First-principles data

C11b TaNi$_{2}$ | DFT-r2SCAN | ε′(633 nm) 22 | ε″(633 nm) 21
nickel tantalum silicide Ni$_{2}$TaSi (Pmc2$_{1}$) | DFT-r2SCAN | mass density 10.99 g cm⁻³ | cohesive energy (E$_{coh}$) 6.01 eV per atom | density of states at the Fermi energy 0.597 per eV per atom